Computed values

We ran r2SCAN+U on the (221) surface plane of CrO (space group Cccm, #66) (terminated by half a layer of Cr, with O beneath) and found that its surface formation energy is 1.22 J/m2.
We ran HSE06 on copper on the germanium site in SrCu2GeS4 (space group P3_221, #154) and found that its (0/-) CTL above the VBM is 0.41 eV, its (0/-) CTL below the CBM is 1.98 eV, its (-/2-) CTL above the VBM is 0.92 eV, its (-/2-) CTL below the CBM is 1.47 eV, its (2-/3-) CTL above the VBM is 1.91 eV and its (2-/3-) CTL below the CBM is 0.48 eV.
We ran r2SCAN on CsH2AsO4 (space group Fdd2) (at 300 K) and found that its lattice component of thermal conductivity (κ_l) is 1.4 W/mK, its κ_L (isotopically pure) is 1.4 W/mK, its lattice thermal conductivity at a grain size of 100 nm is 1.3 W/mK, its phonon thermal diffusivity D_ph is 0.91 mm²/s, its isochoric volumetric heat capacity is 1.58 MJ/(m³ K) and its anharmonic phonon line width in % of frequency (heat-capacity-weighted average) is 7.1.
When V6FePd (space group Pm-3, #200) is calculated with r2SCAN, the site-averaged Fe spin moment m_s in atom-centred spheres is 1.98 μ_B.